Simulation summary

We ran DFT (r2SCAN) on CaPt4Ag (space group F-43m) and found that its unit-cell volume (Z = 4) is 427.7 Å³.
We ran PET-OMat-S+D3(BJ) (machine-learned potential) on ScAlN₂ (space group Cmmm, #65) and found that its conventional cell volume is 204.5 Å³ and its number of formula units Z is 4.
We ran DFT-PBE on ZrVAl (space group Amm2, #38) and found that its unit cell volume is 416.4 Å³ and its number of atoms in the cell is 24.
When In₄PAsSb₂ (space group Cm, #8) is calculated with hybrid DFT (HSE06), the unit cell volume is 495.4 Å³ and the number of formula units Z is 2.
When LaTa₂Sn₂ (space group I4/mmm, #139) is calculated with DFT (r2SCAN), the volume of the unit cell is 240.5 Å³ and the number of formula units Z is 2.
When Ti₂Zr₄B₃C (space group C2, #5) is calculated with DFT (r2SCAN), the unit cell volume (Z = 2) is 308.9 Å³.
When K₂Cd(TeO₃)₂ (space group R3̄m, #166) is calculated with DFT (r2SCAN), the cell volume V (hexagonal axes) is 590.7 Å³ and the number of formula units Z is 3.
We ran rev-vdW-DF2 on Pb2Pr4I3 (space group P-3m1) and found that its unit-cell volume is 328.9 Å³ and its number of atoms in the cell is 9.
We ran r²SCAN+U on Ba₂₄Mn₇O₃₆(AsO₄) (space group Imm2, #44) and found that its volume of the unit cell is 2516 Å³, its number of atoms in the cell is 144 and its volume per atom is 17.47 Å³.
When GaAlP₂ (space group P3m1, #156) is calculated with GFN1-xTB (tight binding), the volume of the unit cell (4 atoms) is 87.72 Å³ and the volume per atom is 21.93 Å³.
We ran r²SCAN+rVV10 on ZrNBr (space group P4/mmm, #123) and found that its volume of the unit cell is 64.17 Å³ and its number of atoms in the cell is 3.
When W₂FePt₉ (space group P4/mmm, #123) is calculated with DFT (LDA), the unit cell volume (Z = 1) is 175.6 Å³ and the volume per atom is 14.63 Å³.
When MgBe₃O₄ (space group P6₃mc, #186) is calculated with DFT (r2SCAN), the cell volume V is 128.1 Å³ and the number of formula units Z is 2.
When Ti₂Ir₂NiCuAl₂ (space group P4̄m2, #115) is calculated with hybrid DFT (HSE06), the cell volume V is 109.3 Å³ and the number of formula units Z is 1.
When TaW2 (space group P63/mmc) is calculated with r²SCAN-L, the volume of the unit cell (12 atoms) is 210.0 Å³.
We ran DFT (LDA) on Ti₅Mo₃ (space group Im3̄m, #229) and found that its volume of the conventional unit cell is 241.4 Å³ and its number of atoms in the cell is 16.